First-principles data

compound & symmetry & method & result \\
\hline
Ga$_5$MnV & Cmmm & r²SCAN & resistivity times mean free path along worst axis 39.4 ×10⁻¹⁶ Ω m²; spin polarisation of current 21 % \\
Sb$_2$Se & C2/m & r²SCAN+rVV10 & resistivity times mean free path along worst axis 16.7 ×10⁻¹⁶ Ω m² \\
Sn$_4$Ir$_3$RhBa$_2$ & P$\bar{4}$m2 & r²SCAN & resistivity times mean free path along worst axis 77.6 ×10⁻¹⁶ Ω m² \\
Hf6MnP2 & P-62m & r²SCAN & resistivity times mean free path along worst axis 60.7 ×10⁻¹⁶ Ω m² \\
Hf3AsN & Cmcm & r²SCAN & resistivity times mean free path along worst axis 44.5 ×10⁻¹⁶ Ω m² \\
RuNiCoW & Pmmm & r²SCAN & resistivity times mean free path along worst axis 16.7 ×10⁻¹⁶ Ω m² \\
PdRuLa$_4$ & C2/c & r²SCAN & resistivity times mean free path along worst axis 28.5 ×10⁻¹⁶ Ω m² \\
GaRh$_5$Mg$_6$ & Immm & r²SCAN & resistivity times mean free path along worst axis 23.7 ×10⁻¹⁶ Ω m² \\
Mo$_3$Ta$_5$ & P2/m & r²SCAN & resistivity times mean free path along worst axis 10.2 ×10⁻¹⁶ Ω m² \\
YSr$_5$Te$_6$ & C2/m & r²SCAN+rVV10 & resistivity times mean free path along worst axis 55.5 ×10⁻¹⁶ Ω m² \\
Ag6Zn12Al & R-3 & r²SCAN & resistivity times mean free path along worst axis 22.0 ×10⁻¹⁶ Ω m² \\
TaMoAu & P21/m & r²SCAN & resistivity times mean free path along worst axis 25.3 ×10⁻¹⁶ Ω m² \\
Pd$_2$RuMg$_8$ & Immm & r²SCAN & resistivity times mean free path along worst axis 23.7 ×10⁻¹⁶ Ω m² \\
AgPd$_6$Ta & P4/mmm & r²SCAN & resistivity times mean free path along worst axis 16.7 ×10⁻¹⁶ Ω m² \\
rhodplumsite (Pb$_2$Rh$_3$S$_2$) & - & r²SCAN & resistivity times mean free path along worst axis 26.9 ×10⁻¹⁶ Ω m² \\
Ga$_3$CuSc$_2$ & Pmm2 & r²SCAN & resistivity times mean free path along worst axis 17.5 ×10⁻¹⁶ Ω m² \\
Pd$_2$MnTi & I4/mmm & r²SCAN & resistivity times mean free path along worst axis 39.6 ×10⁻¹⁶ Ω m² \\
GaZnLa$_4$N & Cmcm & r²SCAN & resistivity times mean free path along worst axis 95.2 ×10⁻¹⁶ Ω m² \\
V2PdN & R3m & r²SCAN & resistivity times mean free path along worst axis 18.0 ×10⁻¹⁶ Ω m² \\
ReTaSi & Ima2 & r²SCAN & resistivity times mean free path along worst axis 64.9 ×10⁻¹⁶ Ω m² \\
IrRuTi$_2$ & P4/mmm & r²SCAN & resistivity times mean free path along worst axis 14.7 ×10⁻¹⁶ Ω m² \\
La5InSi2 & I4/mcm & r²SCAN & resistivity times mean free path along worst axis 46.6 ×10⁻¹⁶ Ω m²; spin polarisation of current 11 % \\
Cu8ZnIn2 & Immm & r²SCAN & resistivity times mean free path along worst axis 10.9 ×10⁻¹⁶ Ω m² \\
Mg3Ru5P4 & Pm & r²SCAN & resistivity times mean free path along worst axis 39.0 ×10⁻¹⁶ Ω m² \\